With r2SCAN with HSE06 band edges, we obtain for interstitial O in BaW2TeO9 [P21] (in the growth that favours it most) (remark: further charges may be stable) a formation energy with Fermi level at valence band top (charge +2) of 0.00 eV, a formation energy with Fermi level at valence band top (charge +1) of 0.97 eV, a formation energy with Fermi level at valence band top (charge 0) of 2.19 eV and a formation energy with Fermi level at valence band top (charge -2) of 7.57 eV.
With DFT-r2SCAN, we obtain for RuIrF6 [No. 148] a shear modulus of 30.9 GPa, a Young's modulus of 79.1 GPa, a Poisson ratio of 0.28, a density of 6.94 g/cm³, a hydrostatic bulk modulus of 59.3 GPa and a universal anisotropy index of 4.0.
Calculations on TaVSe3 [No. 12] with r2SCAN+rVV10 yield a net magnetic moment of 0.00 μB per atom.
With r2SCAN+U, we obtain for PbMn(SeO4)2 [R32] a theoretical band gap of 3.17 eV.